DFT results

1. rhombohedral Co3Y [R-3m, No. 166]: r2SCAN magnetic moment per formula unit 4.03 μB
2. LiCH3S [P21/m]: r2SCAN+D4 magnetic moment per formula unit 0.00 μB